First-principles data

According to BEEF-vdW, HgCr2Se4 (space group Fd-3m) has a unit-cell volume of 1331 Å³ and a number of formula units Z of 8.
At the r²SCAN-L level, CoMn (space group Pm-3m) shows a volume of the unit cell of 23.03 Å³ and a number of atoms in the cell of 2.
According to r²SCAN+rVV10, Zr2IBr3 (space group R3) has a unit cell volume (hexagonal axes) of 1597 Å³ and a number of formula units Z of 9.
According to r²SCAN+rVV10, LuScO2I2 (space group Pmm2) has a conventional cell volume of 145.7 Å³ and a number of atoms in the cell of 6.
At the r²SCAN+SOC level, Sc2InGaN4 (space group C2/m) shows a volume of the conventional unit cell of 179.4 Å³ and a number of formula units Z of 2.
At the MACE-MPA-0 (machine-learned potential) level, IrRh2Zn (space group Cmmm) shows a unit cell volume of 113.5 Å³ and a number of atoms in the cell of 8.
According to r²SCAN+D3, CsSbAsF7 (space group P2_1) has a unit cell volume (20 atoms) of 377.8 Å³ and a volume per atom of 18.89 Å³.
At the r2SCAN level, Ti3Mn2Ge3 (space group P63/mcm) shows a volume of the unit cell of 242.9 Å³ and a number of formula units Z of 2.
At the HSE06 level, Ti2ZrNi (space group P4/mmm) shows a conventional cell volume (Z = 1) of 66.05 Å³.
At the r2SCAN level, BaAs3 (space group C2/m) shows a volume of the conventional unit cell (Z = 4) of 449.1 Å³.
According to r2SCAN, La3Ir2Cu (space group Pnma) has a cell volume (24 atoms) of 589.9 Å³ and a volume per atom of 24.58 Å³.
According to r2SCAN, Gd3Zn11 (space group Immm) has a unit cell volume of 495.6 Å³ and a number of atoms in the cell of 28.
At the LDA level, In2AlBSb4 (space group Pmm2) shows a volume of the unit cell of 219.3 Å³ and a number of formula units Z of 1.
At the r2SCAN level, B1 indium nitride shows a conventional cell volume of 100.9 Å³ and a number of atoms in the cell of 8.
At the SevenNet-l3i5 (machine-learned potential) level, LuRu2GeSi (space group Fmm2) shows a unit cell volume (20 atoms) of 339.0 Å³.
According to r²SCAN+U, Ba8MgMn3O12 (space group Pm) has a conventional cell volume (Z = 1) of 423.1 Å³ and a volume per atom of 17.63 Å³.
According to r2SCAN, Zr2Nb3Re (space group R-3m) has a unit cell volume (hexagonal axes) of 349.9 Å³ and a number of formula units Z of 3.
According to r2SCAN, rock-salt scandium arsenide (space group Fm-3m) has a conventional cell volume (8 atoms) of 164.7 Å³.
According to LDA, Hf3TaO (space group Pm-3m) has a cell volume V (5 atoms) of 82.07 Å³.
At the PBE level, C54 titanium digermanide shows a unit cell volume of 387.1 Å³ and a number of formula units Z of 8.
According to PBEsol, Ti4CAs2N (space group P-3m1) has a volume of the conventional unit cell of 101.7 Å³ and a number of formula units Z of 1.
According to r2SCAN, hcp strontium has a unit cell volume of 114.2 Å³, a number of atoms in the cell of 2 and a volume per atom of 57.11 Å³.
At the SevenNet-0 (machine-learned potential) level, Bi3ScO6 (space group P3m1) shows a cell volume V of 145.9 Å³ and a number of formula units Z of 1.
At the PW91 level, Au4In7Sn (space group P-43m) shows a volume of the conventional unit cell of 301.0 Å³ and a number of formula units Z of 1.
At the r²SCAN+rVV10 level, Tl3ScU2Se6 (space group C2/m) shows a volume of the unit cell (Z = 2) of 686.2 Å³.
At the r2SCAN level, Na8O3(O2) (space group P4/mmm) shows a volume of the unit cell (Z = 1) of 185.4 Å³.
At the PBEsol level, TaGe (space group F-43m) shows a volume of the conventional unit cell of 193.1 Å³, a number of formula units Z of 4 and a volume per atom of 24.14 Å³.
According to LDA, VMo3N2 (space group C2/m) has a unit-cell volume (24 atoms) of 270.5 Å³ and a volume per atom of 11.27 Å³.
According to r2SCAN, Pd3Au7 (space group C2/m) has a cell volume V of 667.2 Å³ and a number of atoms in the cell of 40.
According to PBE+D3(BJ), LiMgSb (space group P4/nmm) has a unit-cell volume (Z = 2) of 122.8 Å³.
At the r²SCAN+rVV10 level, KAcTe2 (space group P6_3/mmc) shows a volume of the conventional unit cell (8 atoms) of 328.8 Å³ and a volume per atom of 41.10 Å³.
According to HSE06, Ag2SiTe3 (space group Imm2) has a unit-cell volume of 367.6 Å³ and a number of atoms in the cell of 12.